Calculated properties

r2SCAN meta-GGA predicts that the (001) surface of MnNiSn (Cmcm) (remark: on (001), S next to Mn, H to Mn and Ni) has an EFS(H2S dissociation, adjacent fragments, r²SCAN) of -1.48 eV.